Calculated properties

Q: What does r2SCAN meta-GGA give for ordered Zr0.5Ti2.5GaN in Amm2?
A: The frequency of the lowest Γ-point optical mode (negative values denote imaginary frequencies) is 135.9 cm⁻¹.

Q: What does r2SCAN meta-GGA give for Lu7TiNb8C16 in P-1?
A: The net magnetic moment μ is 0.0 Bohr magnetons per atom.

Task: estimate the r2SCAN+rVV10 with HSE06 band edges result for InGaAs2 (100) [zincblende (110)]/AlInP2 (100) [zincblende (110)], lattice match 2 (remark: not checked against measurements).
Answer: valence-band offset (InGaAs2 minus AlInP2) 0.86 eV and conduction-band offset (InGaAs2 minus AlInP2) -0.77 eV

Q: What does r2SCAN meta-GGA give for GdSeF in P4/nmm?
A: The average gadolinium spin moment with its induced spin polarisation included is 7 μ_B.

Q: What does r2SCAN+rVV10 with HSE06 band edges give for CrN (100)/Mg2Si (110)?
A: The valence-band offset (CrN minus Mg2Si) is -0.525 eV and the conduction-band offset (CrN minus Mg2Si) is 0.556 eV.

Task: estimate the r2SCAN meta-GGA result for AlCuSeS in Cc.
Answer: electron effective mass along a direction 24° from the reciprocal axis c* 0.19 m0, conduction-band effective mass at 24° from the a axis 0.21 m0 and me* along b 0.21 m0

Task: estimate the DFT (PBEsol) result for ZnTl2SiTe4 in I-42m (remark: doubtful: the gap is so narrow that the bands may be inverted).
Answer: electron effective mass 0.36 m0

Q: What does r2SCAN meta-GGA give for MnCo2Al4 in R-3m?
A: The V/N is 13 Å³ per atom.